Simulation summary

Within HSE06 hybrid DFT, LuAlO₃ (space group No. 167) is found to have a computed minimum direct band gap of 6.97 eV and a computed E_gap with SO coupling of 6.94 eV.
Within r2SCAN meta-GGA, YAu2Sb (space group R3m) is found to have a wavelength at the reflectance minimum of 410 nm and a reflectance at the dip minimum of 47 %.
SrSi₇P₁₀ (space group No. 1) (at 600 K) was studied in r2SCAN meta-GGA, where its median heat-carrier MFP equals 2.8 nm, its median velocity of the phonons responsible for heat conduction equals 1.9 km s⁻¹ and its κ-weighted median phonon relaxation time equals 1.9 ps.
Within r2SCAN meta-GGA, Ta₃NbC₄ (space group No. 65) is found to have a DOS at EF with SOC of 0.31 per eV per atom and an E_coh (SOC) of 8.09 eV/atom.
Within HSE06 hybrid DFT, Sr2YbS3 (space group P-3m1) is found to have a computed minimum direct band gap of 1.30 eV, a computed E_gap with SO coupling of 0.64 eV and a computed Eg^dir (with SOC) of 0.73 eV.
MgCoF₄ (space group No. 109) (at 300 K) was studied in r2SCAN+U, where its 50% quantile of the κL-weighted phonon frequency distribution for a 100 nm grain size equals 108 1/cm and its 90% quantile of the κL-weighted phonon frequency distribution for a 100 nm grain size equals 266 1/cm.
Ga₂GeTe₄ (space group No. 8) was studied in r2SCAN+rVV10, where its volume equals 30.7 A^3/atom.
BaO(100) covered by Ag(100) was studied in r2SCAN+rVV10, where its minimum interfacial distance equals 2.80 Å and its interface dipole potential step ΔV equals 1.99 eV.